{"compound": "Fe1 O6 Sb1 Zr1", "space_group": "P312", "method": "HSE06 hybrid DFT", "ΔEf [eV atom⁻¹]": -2.19}
{"compound": "Br1 F2 Pu1", "space_group": "Cmcm", "method": "r2SCAN meta-GGA", "volume [Å3/atom]": 19.2}
{"compound": "Sr2FeRuO6", "space_group": "C2/m", "method": "r2SCAN+U", "splitting between the top valence band and the next same-spin band [eV]": 0.01}
{"compound": "O2 S1 Se1 Sr2 Zn2", "space_group": "P3m1", "method": "r2SCAN meta-GGA", "most intense Raman peak [cm^-1]": 77, "area percentage of the strongest Raman peak": 25, "differential Raman cross section per unit volume of the strongest line [×10⁻⁹ per cm per sr]": 69, "Raman efficiency summed over all modes [×10⁻⁹ per cm per sr]": 280, "average electronic dielectric constant": 4.60}
{"compound": "Cl8 Fe3 Li1", "space_group": "C2/m", "method": "HSE06 hybrid DFT", "computed direct band gap [eV]": 1.74}
{"compound": "(110) Ba1 N1 O1 Y1 surface", "space_group": "Pca21", "system": "10.9 Å thick film", "method": "DFT (PBEsol)", "surface electron affinity [eV]": 1.04}
{"compound": "Al2 Ba3 Mo1 O8", "space_group": "P-3m1", "method": "r2SCAN+U", "electron DOS effective mass [mₑ]": 6.3, "conduction band effective density of states Nc at room temperature [per cm³]": 3.9e+20, "energy separation to the next conduction band of the same spin [eV]": 1.05, "effective mass of a hole (m*h) [mₑ]": 5.3, "mdh* [mₑ]": 8.3, "effective density of states for holes at room temperature [per cm³]": 6e+20}
{"compound": "In1 N7 P4", "space_group": "Pmn21", "method": "r2SCAN meta-GGA", "rate of change of the top mode's frequency with pressure [cm-1/GPa]": 1.7, "γi of the highest-frequency mode": 0.15, "lowest Grüneisen parameter among modes from 50 cm-1 upward": -0.06, "volumetric elastic modulus [GPa]": 118}
{"compound": "NH4LiBeF4", "space_group": "Pna21", "method": "r2SCAN meta-GGA", "Ps [μC cm⁻²]": 2.8, "ferroelectric switching barrier (upper bound) [meV atom⁻¹]": 23.3, "upper bound on the polar well depth [meV atom⁻¹]": 23.3, "intrinsic coercive field Ec (upper bound) [MV/cm]": 370, "energy of the nonpolar reference structure relative to the polar phase [meV atom⁻¹]": 23.3}
{"compound": "S8 Sn1 V4", "space_group": "F-43m", "method": "r2SCAN+U and PBEsol+U", "highest infrared-active longitudinal optical mode frequency [cm^-1]": 407}
{"compound": "Ba2PbB6O12", "space_group": "R-3", "method": "r2SCAN shifted to the HSE06 gap", "static refractive index n(0)": 1.71, "ε∞": 2.94, "optical constant n at 589 nm": 1.74, "long-wavelength birefringence": 0.078, "birefringence (λ = 589 nm)": 0.082, "Abbe value": 46}
{"compound": "Be2 Cd2 Hg1 S5", "space_group": "R3m", "method": "vdW-DF-cx", "remark": "doubtful: it includes the strain energy of another functional's geometry", "ΔEf [eV atom⁻¹]": -0.65}
{"compound": "LiLa4NiO8", "space_group": "Cmmm", "method": "r2SCAN+U", "magnitude of the Ni quadrupole coupling constant [MHz]": 11.5, "Ni NQR frequency ν_NQR (highest line) [MHz]": 5.77}
{"compound": "Fe2 Ni1 O6 Si1", "space_group": "P21/c", "method": "HSE06 hybrid DFT", "ΔEf [eV atom⁻¹]": -2.03}
{"compound": "wurtzite-stannite Cu2ZnSnS4", "method": "HSE06 hybrid DFT", "net spin moment [μB/atom]": 0.00}
{"compound": "Al1 Ba3 F1 O4", "space_group": "Pnma", "method": "r2SCAN meta-GGA", "11 component of the elastic stiffness tensor in Voigt notation [GPa]": 128, "12 component of the elastic stiffness tensor in Voigt notation [GPa]": 59.9, "13 component of the elastic stiffness tensor in Voigt notation [GPa]": 49.6, "22 component of the elastic stiffness tensor in Voigt notation [GPa]": 150, "23 component of the elastic stiffness tensor in Voigt notation [GPa]": 66.3, "33 component of the elastic stiffness tensor in Voigt notation [GPa]": 108}
{"compound": "Co2 Mg2 P1", "space_group": "P4/mbm", "method": "r2SCAN meta-GGA", "density of states at the Fermi energy [per eV per atom]": 0.25}
{"compound": "B2 Ti2 V1", "space_group": "P4/mbm", "method": "r2SCAN meta-GGA", "mean Bader effective charge QB of Ti [e]": 1.36, "mean Bader effective charge QB of V [e]": 0.39, "mean Bader effective charge QB of B [e]": -1.55}
{"compound": "Co1 Hf1 Rh2", "space_group": "P4/mmm", "method": "DFT (PBEsol)", "remark": "without LO-TO splitting", "highest-frequency Γ mode without LO–TO splitting [cm^-1]": 227}
{"compound": "Ba4 O10 Sn3", "space_group": "I4/mmm", "method": "r2SCAN meta-GGA", "energy separation between the two highest valence bands [eV]": 0.00}
{"compound": "Nb1 P2 Ta1", "space_group": "Pc", "system": "O(P) center (next to 1 Nb and 5 Ta), 1 out of 16", "method": "DFT-LDA", "remark": "doubtful: it includes the strain energy of another functional's geometry", "energy of substitution [eV]": -0.55}
{"compound": "Al1 Mn1 Pd1 Ru1", "space_group": "F-43m", "method": "r2SCAN meta-GGA", "average Bader volume per Mn atom [Å3]": 10.2, "average Bader volume per Ru atom [Å3]": 20.2, "average Bader volume per Pd atom [Å3]": 18.8, "average Bader volume per Al atom [Å3]": 6.2}
{"compound": "La2GaSbO7", "space_group": "Imma", "method": "r2SCAN meta-GGA", "hole effective mass along [010] [mₑ]": 3.3, "hole effective mass along the a axis [mₑ]": 5.6, "hole mass parallel to the c-axis [mₑ]": 14}
{"compound": "Ag1 Ga1 S1 Se1", "space_group": "I212121", "system": "300 K", "method": "r2SCAN meta-GGA", "lattice contribution to the thermal conductivity along a within one grain of size 100 nm [W/mK]": 0.56, "intragrain lattice thermal conductivity along b for a grain size of 100 nm [W/mK]": 0.59, "lattice contribution to the thermal conductivity along c within one grain of size 100 nm [W/mK]": 0.53}
{"compound": "Ba2SiTe2S2", "space_group": "P21/m", "method": "r2SCAN+rVV10", "mean Ba on-site force constant [N/m]": 61, "mean Si on-site force constant [N/m]": 249, "mean Te on-site force constant [N/m]": 82, "mean S on-site force constant [N/m]": 130}
{"compound": "In1 Mg5", "space_group": "Cmmm", "method": "r2SCAN meta-GGA", "ΔEf [eV atom⁻¹]": -0.06}
{"compound": "L21 TiCu2Al", "system": "-1.5% uniaxial deformation along [110]", "method": "HISS", "lowest zone-center optical phonon frequency (negative if imaginary) [cm^-1]": 149.0}
{"compound": "Sc5Ru4Ga", "space_group": "Cmmm", "system": "(100) surface", "method": "r2SCAN meta-GGA", "surface energy σ [J/m^2]": 1.88}
{"compound": "Cr3Rh/a-SiO2", "method": "r2SCAN with HSE06 band edges", "remark": "a learned potential made the glass; doubtful", "p-type barrier height [eV]": 4.96}
{"compound": "O3 Rb1 Re1 S1", "space_group": "P21/c", "method": "r2SCAN meta-GGA", "frequency of the strongest IR mode [cm^-1]": 922, "IIR of the strongest band [km/mol]": 329, "total IR intensity [km/mol]": 1478, "highest infrared-active longitudinal optical mode frequency [cm^-1]": 986}
{"compound": "Mg1 Mn1 O7 P2", "space_group": "P-1", "method": "r2SCAN+U", "Pugh's ductility index (B/G)": 1.48, "compressional wave velocity [km s⁻¹]": 5.20, "S-wave velocity VS [km s⁻¹]": 3.10, "Debye-averaged speed of sound [km s⁻¹]": 3.43, "Debye temp. [K]": 453, "glass limit of κ_lat [W/mK]": 1.2}
{"compound": "La3AlTiS7", "space_group": "P63", "method": "r2SCAN meta-GGA", "La local moment [μB]": 0.05, "Ti local moment [μB]": 1.22}